First-principles data

formula  symmetry  method  density of states at the Fermi level with spin-orbit coupling [per eV per atom]
Au₃Ba₂GaSn₄  P-4m2  r2SCAN  0.39